[r2SCAN + SOC] SnSiSe4 [P-42c, tetragonal] (remark: The undoped crystal's own electrons and holes change the coefficient by 10 μV/K or more up to 10¹⁸ per cm³ at 600 K and up to 10¹⁹ at 900 K, and the second set's often at heavier doping and lower temperature too. Those values, of which some even have their sign reversed, hang on the gap, and on giving electrons and holes the same relaxation time. r2SCAN usually makes a gap too narrow. HSE06 gives these bands a gap of 1.22 eV): undoped Seebeck coefficient (a, 600 K) = -516 μV/K, undoped Seebeck coefficient (a, 900 K) = -370 μV/K, undoped Seebeck coefficient (c, 600 K) = -482 μV/K, undoped Seebeck coefficient (c, 900 K) = -345 μV/K
[r2SCAN + SOC] MgCd2O3 [Cc, monoclinic] (remark: The undoped crystal's own electrons and holes change the coefficient by 10 μV/K or more up to 10¹⁸ per cm³ at 900 K, and the second set's often at heavier doping and lower temperature too. Those values hang on the gap, and on giving electrons and holes the same relaxation time. r2SCAN usually makes a gap too narrow. HSE06 gives these bands a gap of 2.01 eV): undoped Seebeck coefficient (600 K) = -751 μV/K, undoped Seebeck coefficient (900 K) = -501 μV/K
[HSE06 + SOC] Ag2SnTeS2 [Imm2]: undoped Seebeck coefficient (600 K) = -434 μV/K, undoped Seebeck coefficient (900 K) = -306 μV/K
[r2SCAN + SOC] Zn2In2S5 [P63mc, hexagonal] (remark: The undoped crystal's own electrons and holes change the coefficient by 10 μV/K or more up to 10¹⁹ per cm³ at 600 K and up to 10¹⁹ at 900 K, and the second set's often at heavier doping and lower temperature too. Those values, of which some even have their sign reversed, hang on the gap, and on giving electrons and holes the same relaxation time. r2SCAN usually makes a gap too narrow. HSE06 gives these bands a gap of 0.85 eV): undoped Seebeck coefficient (300 K) = -410 μV/K, undoped Seebeck coefficient (600 K) = -193 μV/K
[HSE06 + SOC] Mo2SeS3 [P3m1, trigonal]: undoped Seebeck coefficient (600 K) = -189 μV/K, undoped Seebeck coefficient (900 K) = -141 μV/K
[HSE06 + SOC] HfPtGe [Pnma]: undoped Seebeck coefficient (300 K) = -12 μV/K, undoped Seebeck coefficient (600 K) = -15 μV/K, undoped Seebeck coefficient (900 K) = -21 μV/K
[r2SCAN + SOC] RuAl2 [I4/mmm, tetragonal] (remark: The undoped crystal's own electrons and holes change the coefficient by 10 μV/K or more up to 10¹⁹ per cm³ at 300 K, up to 10²⁰ at 600 K and up to 10²⁰ at 900 K, and the second set's often at heavier doping and lower temperature too. Those values hang on the overlap, and on giving electrons and holes the same relaxation time. HSE06 gives these bands a gap of 0.45 eV): undoped Seebeck coefficient (a, 300 K) = 20 μV/K, undoped Seebeck coefficient (a, 600 K) = 33 μV/K, undoped Seebeck coefficient (a, 900 K) = 48 μV/K, undoped Seebeck coefficient (c, 300 K) = 66 μV/K, undoped Seebeck coefficient (c, 600 K) = 73 μV/K, undoped Seebeck coefficient (c, 900 K) = 81 μV/K
[r2SCAN + SOC] CsAg3Se2 [C2/m] (remark: The undoped crystal's own electrons and holes change the coefficient by 10 μV/K or more up to 10¹⁸ per cm³ at 600 K and up to 10¹⁹ at 900 K, and the second set's often at heavier doping and lower temperature too. Those values, of which some even have their sign reversed, hang on the gap, and on giving electrons and holes the same relaxation time. r2SCAN usually makes a gap too narrow. HSE06 gives these bands a gap of 0.94 eV): undoped Seebeck coefficient (300 K) = -414 μV/K, undoped Seebeck coefficient (600 K) = -228 μV/K, undoped Seebeck coefficient (900 K) = -163 μV/K
[r2SCAN + SOC] Al5C3N [P63/mmc]: undoped Seebeck coefficient (a, 900 K) = -708 μV/K
[r2SCAN + SOC] MoCr2Si6 [C222, orthorhombic] (remark: The undoped crystal's own electrons and holes change the coefficient by 10 μV/K or more up to 10¹⁹ per cm³ at 600 K and up to 10²⁰ at 900 K, and the second set's often at heavier doping and lower temperature too. Those values hang on the gap, and on giving electrons and holes the same relaxation time. HSE06 gives these bands a gap of 1.10 eV): undoped Seebeck coefficient (c, 300 K) = 320 μV/K, undoped Seebeck coefficient (c, 600 K) = 312 μV/K, undoped Seebeck coefficient (c, 900 K) = 318 μV/K
[r2SCAN + SOC] SrBi2O6 [P63/mcm]: undoped Seebeck coefficient (a, 900 K) = -870 μV/K, undoped Seebeck coefficient (c, 900 K) = -447 μV/K
[r2SCAN + SOC] 2H-WSe2 (remark: The undoped crystal's own electrons and holes change the coefficient by 10 μV/K or more up to 10¹⁸ per cm³ at 900 K, and the second set's often at heavier doping and lower temperature too. Those values hang on the gap, and on giving electrons and holes the same relaxation time. r2SCAN usually makes a gap too narrow. HSE06 gives these bands a gap of 1.40 eV): undoped Seebeck coefficient (a, 600 K) = -126 μV/K, undoped Seebeck coefficient (a, 900 K) = -66 μV/K, undoped Seebeck coefficient (c, 600 K) = -316 μV/K, undoped Seebeck coefficient (c, 900 K) = -222 μV/K